Computed values

Crystal & Space group & Functional & Result \\
\hline
ScZr4Cu & P4/mmm & r²SCAN & density 6.07 g/cm^3 \\
La6FeTl2 & C2/m & r²SCAN & density 7.56 g/cm^3; energy relative to competing phases 40 meV/atom; E_coh per atom 3.85 eV atom⁻¹; electronic DOS g(EF) 0.71 per eV per atom \\